Computed values

HoTaO4 (space group C2/c), point defect v_Ho by r²SCAN with HSE06 band edges -> PL FWHM (300 K, electron capture, initial charge -2) 0.71 eV
BaSrPt2Sn4 (space group Amm2) by r²SCAN -> Sn 5p orbital occupancy per atom 3.0, occupied Sn 5p band centre relative to EF -2.97 eV
Ho2RhGe2 (space group C2/m) by r²SCAN -> ρλ along the worst axis 35.2 ×10⁻¹⁶ Ω m²
Cu12Ga3Si (space group P4/mmm) by r²SCAN -> bulk elastic modulus 153 GPa
LiBaGdS3 (space group Cmcm) by r²SCAN -> occupied S 3p band centre relative to the VBM -1.43 eV
C22H14N8O14 (space group P-1) by r²SCAN+rVV10 -> nearest-neighbour H–N distance 1.04 Å, nearest-neighbour C–H distance 1.08 Å, nearest-neighbour O–N distance 1.23 Å, nearest-neighbour C–O distance 1.24 Å, nearest-neighbour C–C distance 1.37 Å
Na2Mg2FeH8 (space group Pbam), holes by r²SCAN + SOC (remark: The holes are so heavy that they may hop rather than move in bands, which the calculation assumes) -> 300 K Seebeck coefficient when doped to 1e+18 carriers per cubic centimeter 765 uV/K, 300 K Seebeck coefficient when doped to 1e+19 carriers per cubic centimeter 567 uV/K, 300 K Seebeck coefficient when doped to 1e+20 carriers per cubic centimeter 369 uV/K, 300 K Seebeck coefficient when doped to 1e+21 carriers per cubic centimeter 177 uV/K
TlGeBr3 (space group Pnma) by r²SCAN+rVV10 -> distance to the convex hull 0.0 meV atom⁻¹, cohesive energy of the solid 2.92 eV per atom, density 5.79 g/cc, formation energy E_f calculated with spin–orbit coupling (SOC) -0.707 eV per atom